Cs3RbK4I8 (space group R-3m) by r2SCAN+rVV10 => cell volume (hexagonal axes, 48 atoms) 2328 Å³, volume per atom 48.50 Å³
zinc-blende BeTe by HSE06+D3 => volume of the conventional unit cell 170.2 Å³, number of formula units Z 4, volume per atom 21.27 Å³
indium aluminum sulfide InAlS₃ (space group P6₃mc) by DFT-HSE06 => conventional cell volume 230.5 Å³, number of formula units Z 2, volume per atom 23.05 Å³
magnesium silver aluminum sulfide Mg₂AgAlS₄ (space group Fmm2) by SOGGA11 => cell volume V (32 atoms) 722.4 Å³
Rb2CuAs (space group Cmcm) by r2SCAN+rVV10 => unit cell volume (Z = 4) 483.0 Å³
Li₂CN₂ (space group I4/mmm) by WC => cell volume 119.4 Å³, number of atoms in the cell 10, volume per atom 11.94 Å³
La₃₈As₃₁Te₁₀ (space group C2/m) by r2SCAN+rVV10 => unit cell volume 4960 Å³, number of formula units Z 2
Y2PbSnO6 (space group R32) by optB88-vdW => unit cell volume (hexagonal axes) 467.7 Å³, number of atoms in the cell 30, volume per atom 15.59 Å³
La2MgIr3Ga4 (space group P-4m2) by DFT-r2SCAN => cell volume (Z = 1) 195.8 Å³
ruthenium cobalt boride RuCoB₂ (space group P2₁/m) by WC => volume of the conventional unit cell (Z = 2) 68.90 Å³, volume per atom 8.613 Å³
intermetallic Ta₄FeZn (space group P4/mcc) by DFT-r2SCAN => unit-cell volume 193.8 Å³, number of atoms in the cell 12
C₅N₄ (space group R3c) by r2SCAN+D3(BJ) => conventional cell volume (hexagonal axes) 745.2 Å³, number of formula units Z 6, volume per atom 13.80 Å³
CaPtP (space group P213) by DFT-r2SCAN => unit cell volume 241.4 Å³, number of formula units Z 4
LuGaPAs (space group Pmm2) by PBE+D3 => unit-cell volume 104.3 Å³, number of atoms in the cell 4, volume per atom 26.08 Å³
zinc cadmium mercury sulfide ZnCdHg₂S₄ (space group I-4) by PET-MAD-S 1.6 (machine-learned potential) => unit cell volume 386.2 Å³, number of formula units Z 2
Ga₂B₂N₃P (space group Pmm2) by rev-vdW-DF2 => volume of the conventional unit cell (8 atoms) 108.9 Å³, volume per atom 13.61 Å³
LiAsTeO₆ (space group R3) by r2SCAN+rVV10 => conventional cell volume (hexagonal axes, 27 atoms) 265.1 Å³
W₂HfS₄Se₂ (space group Cm) by PBE+D3(BJ) => volume of the conventional unit cell 348.8 Å³, number of formula units Z 2, volume per atom 19.38 Å³
intermetallic MoMn₂Al (space group Fm-3m) by MS2 (remark: doubtful) => unit cell volume 223.3 Å³, number of formula units Z 4
MoAl2 (space group I4/mmm) by DFT-PBE => volume of the conventional unit cell (6 atoms) 92.81 Å³
CaAg (space group Cmcm) by DFT-r2SCAN => unit cell volume 214.3 Å³, number of formula units Z 4
tin germanide Sn₂Ge₃ (space group R3m) by DFT-PBEsol => unit cell volume (hexagonal axes) 822.6 Å³, number of formula units Z 6
TlGeP (space group P3m1) by PET-OMat-S (machine-learned potential) => cell volume V (6 atoms) 162.7 Å³, volume per atom 27.11 Å³
TiV2Mo (space group Fm-3m) by optB88-vdW => unit-cell volume 233.5 Å³, number of formula units Z 4